Calculated properties

Calculations on cubic CoZrF₆ with r²SCAN yield a density of 3.34 g/cm3, a formation energy with respect to competing phases of 25 meV per atom and a cohesion energy of 5.31 eV per atom.
With HSE06 + spin-orbit coupling, we obtain for In0.75Ga0.25As/In0.1875Al0.8125As0.5625Sb0.4375 on In0.75Ga0.25As(001) a band offset CBM(In₀.₁₈₇₅Al₀.₈₁₂₅As₀.₅₆₂₅Sb₀.₄₃₇₅) − CBM(In₀.₇₅Ga₀.₂₅As) of 1.09 eV, a band offset VBM(In₀.₇₅Ga₀.₂₅As) − VBM(In₀.₁₈₇₅Al₀.₈₁₂₅As₀.₅₆₂₅Sb₀.₄₃₇₅) of 0.0146 eV, a computed Eg(In₀.₇₅Ga₀.₂₅As) of 0.423 eV and a computed Eg(In₀.₁₈₇₅Al₀.₈₁₂₅As₀.₅₆₂₅Sb₀.₄₃₇₅) of 1.53 eV.
Calculations on TmMgIn (P-62m) with r²SCAN yield a Tc (μ* = 0.10, no 4f moments) of 0.00 K and a Tc (μ* = 0.16, no 4f moments) of 0.00 K.
With r²SCAN, we obtain for NbCo₄Ga (F4̄3m) a magnetization M of 1.01 μ_B/atom.
With r²SCAN, we obtain for AgGaGe5 (P4/mmm) a computed band gap of 0.00 eV.
With r²SCAN, we obtain for Fe₄Co₃ (R3̄m) a CIE 1976 lightness of 76, a color coordinate a* of -1, a b* of 0.00 and a CIELAB chroma C* of 1.
Calculations on NaGd₄S₅ (Immm) with Boltzmann equation in r²SCAN yield a ratio of coherence conductivity κc to total lattice thermal conductivity κL at 300 K (BTE with the r2SCAN functional) of 0.50 % and a mean ratio of phonon line width to phonon frequency at 300 K (DFT-BTE, r2SCAN) of 0.64 %.
With r²SCAN+U, we obtain for TiO (P6̄m2) an optical reflectivity R at 450 nm of 54 %, an optical reflectivity R at 550 nm of 56 %, an optical reflectivity R at 633 nm of 51 % and an optical reflectivity R at 650 nm of 50 %.
With SevenNet-l3i5 (machine-learned potential), we obtain for In₆AlAs₆Bi (R3m) (remark: without LO-TO splitting) a highest optical phonon frequency at Γ of 260 cm⁻¹.
Calculations on LiSc(CN₂)₂ (Pbcn) with r²SCAN shifted to the HSE06 gap yield a refractive index n (λ → ∞) of 2.04, an ion-clamped dielectric constant of 4.16, a real refractive index (589 nm) of 2.11, a birefringence Δn at long wavelengths of 0.752, a 589 nm birefringence of 0.828 and a V-number of 21.
With HSE06, we obtain for RbTlS (P3m1) a computed largest eigenvalue gap in the neighborhood of the Fermi level of 2.136 eV and a computed energy separation between the highest filled and lowest empty states of 2.136 eV.
With PET-OMat-S (machine-learned potential), we obtain for Sn₂GeSi₅ (P3m1) (-0.8% (0001) biaxial strain) (remark: without LO-TO splitting) a highest optical phonon frequency at Γ of 444 cm⁻¹.